First-principles data

r2SCAN+rVV10 shifted to the HSE06 gap predicts that Ag2 Br2 Cs1 I1 (space group P2₁/m) has a n_b(589 nm) of 2.01, a n at 589 nm along the indicatrix axis 38° from the crystallographic c axis of 2.02 and a n(589 nm) at 20° from the a axis of 2.09. r2SCAN+rVV10 shifted to the HSE06 gap predicts that C₁₂H₁₀CdCl₂N₆S₂ (space group P2/c) has a refractive index n_c at 589 nm of 1.15, a n_b(589 nm) of 1.60 and a RI (589 nm, ⊥ bc plane) of 2.17. r2SCAN+rVV10 shifted to the HSE06 gap gives Cs1 Li1 Na1 Sb1 (space group P2₁/m) a n_b(589 nm) of 3.01, a refractive index at 589 nm approximately along c* of 3.15 and a n(589 nm) at 6° from the a axis of 3.38. r2SCAN+U shifted to the HSE06 gap predicts that Cr1 O5 Ti1 Y1 (space group Pbam) has a refractive index along the a axis at 589 nm of 2.15, a n_b(589 nm) of 2.18 and a refractive index n_c at 589 nm of 2.17.